Simulation summary

When orthorhombic samarium tritelluride (Cmcm) is calculated with r²SCAN+rVV10, the Drude plasma energy ħΩ_p is 5.94 eV, the rms Fermi velocity ⟨v_F²⟩^(1/2) is 14.6 ×10⁵ m/s, the product of resistivity and mean free path is 21.0 ×10⁻¹⁶ Ω m², the minimum unscreened plasma frequency is 0.58 eV, the maximum plasma frequency is 7.36 eV and the ρλ product along the best axis is 13.7 ×10⁻¹⁶ Ω m².
When tetragonal Sr2PdCuN (P4/mmm) is calculated with r²SCAN, the Drude plasma energy ħΩ_p is 1.32 eV, the rms Fermi velocity ⟨v_F²⟩^(1/2) is 2.70 ×10⁵ m/s, the product of resistivity and mean free path is 83.3 ×10⁻¹⁶ Ω m², the minimum unscreened plasma frequency is 1.03 eV, the maximum plasma frequency is 1.75 eV and the ρλ product along the best axis is 49.1 ×10⁻¹⁶ Ω m².
We ran r²SCAN on orthorhombic MnAu2 (Cmcm) and found that its Drude plasma energy ħΩ_p is 4.55 eV, its rms Fermi velocity ⟨v_F²⟩^(1/2) is 6.60 ×10⁵ m/s, its product of resistivity and mean free path is 16.8 ×10⁻¹⁶ Ω m², its minimum unscreened plasma frequency is 4.01 eV, its maximum plasma frequency is 5.00 eV and its ρλ product along the best axis is 14.3 ×10⁻¹⁶ Ω m².
We ran r²SCAN on orthorhombic Y3Ni6Zn5 (Immm) and found that its Drude plasma energy ħΩ_p is 3.54 eV, its rms Fermi velocity ⟨v_F²⟩^(1/2) is 3.49 ×10⁵ m/s, its product of resistivity and mean free path is 14.6 ×10⁻¹⁶ Ω m², its minimum unscreened plasma frequency is 3.10 eV, its maximum plasma frequency is 4.27 eV and its ρλ product along the best axis is 10.2 ×10⁻¹⁶ Ω m².
We ran r²SCAN on tetragonal Pd5Bi4 (I4/m) and found that its Drude plasma energy ħΩ_p is 3.73 eV, its rms Fermi velocity ⟨v_F²⟩^(1/2) is 4.85 ×10⁵ m/s, its product of resistivity and mean free path is 19.3 ×10⁻¹⁶ Ω m², its minimum unscreened plasma frequency is 3.50 eV, its maximum plasma frequency is 4.14 eV and its ρλ product along the best axis is 16.4 ×10⁻¹⁶ Ω m².
We ran r²SCAN on orthorhombic Zr3PtS (Cmcm) and found that its Drude plasma energy ħΩ_p is 3.33 eV, its rms Fermi velocity ⟨v_F²⟩^(1/2) is 3.41 ×10⁵ m/s, its product of resistivity and mean free path is 16.4 ×10⁻¹⁶ Ω m², its minimum unscreened plasma frequency is 2.85 eV, its maximum plasma frequency is 4.04 eV and its ρλ product along the best axis is 12.6 ×10⁻¹⁶ Ω m².
When orthorhombic Ba2Pt5Ge4 (Cmce) is calculated with r²SCAN, the Drude plasma energy ħΩ_p is 2.48 eV, the rms Fermi velocity ⟨v_F²⟩^(1/2) is 3.59 ×10⁵ m/s, the product of resistivity and mean free path is 30.9 ×10⁻¹⁶ Ω m², the minimum unscreened plasma frequency is 2.18 eV, the maximum plasma frequency is 2.88 eV and the ρλ product along the best axis is 23.2 ×10⁻¹⁶ Ω m².
We ran r²SCAN on Hf6FePt2 (Amm2) and found that its Drude plasma energy ħΩ_p is 2.43 eV, its rms Fermi velocity ⟨v_F²⟩^(1/2) is 2.20 ×10⁵ m/s, its product of resistivity and mean free path is 20.6 ×10⁻¹⁶ Ω m², its minimum unscreened plasma frequency is 1.62 eV, its maximum plasma frequency is 3.44 eV and its ρλ product along the best axis is 11.1 ×10⁻¹⁶ Ω m².
When monoclinic CaEu2TaO6 (P21/c) is calculated with r²SCAN, the Drude plasma energy ħΩ_p is 0.27 eV, the rms Fermi velocity ⟨v_F²⟩^(1/2) is 0.16 ×10⁵ m/s, the product of resistivity and mean free path is 117 ×10⁻¹⁶ Ω m², the minimum unscreened plasma frequency is 0.09 eV, the maximum plasma frequency is 0.42 eV and the ρλ product along the best axis is 53.5 ×10⁻¹⁶ Ω m².
We ran r²SCAN on LaPt2Ga (P63/mmc) and found that its Drude plasma energy ħΩ_p is 4.92 eV, its rms Fermi velocity ⟨v_F²⟩^(1/2) is 6.57 ×10⁵ m/s, its product of resistivity and mean free path is 14.4 ×10⁻¹⁶ Ω m², its minimum unscreened plasma frequency is 4.11 eV, its maximum plasma frequency is 5.28 eV and its ρλ product along the best axis is 12.9 ×10⁻¹⁶ Ω m².
When monoclinic MnNbS4 (P2/m) is calculated with r²SCAN+rVV10, the Drude plasma energy ħΩ_p is 2.66 eV, the rms Fermi velocity ⟨v_F²⟩^(1/2) is 3.96 ×10⁵ m/s, the product of resistivity and mean free path is 29.4 ×10⁻¹⁶ Ω m², the minimum unscreened plasma frequency is 1.19 eV, the maximum plasma frequency is 3.37 eV and the ρλ product along the best axis is 19.2 ×10⁻¹⁶ Ω m².
When Mg8Ir2Cu (C2/m) is calculated with r²SCAN, the Drude plasma energy ħΩ_p is 4.68 eV, the rms Fermi velocity ⟨v_F²⟩^(1/2) is 6.60 ×10⁵ m/s, the product of resistivity and mean free path is 15.6 ×10⁻¹⁶ Ω m², the minimum unscreened plasma frequency is 4.29 eV, the maximum plasma frequency is 5.01 eV and the ρλ product along the best axis is 13.5 ×10⁻¹⁶ Ω m².